DFT results

Task: estimate the DFT-r2SCAN result for CuAl5S8 in F-43m.
Answer: static dielectric constant 10.6

Task: estimate the DFT-r2SCAN result for Sc4SbN3 in P63/mmc.
Answer: width of hyperbolic range 0.00 eV and mean interband ε2 from 800 to 2500 nm 29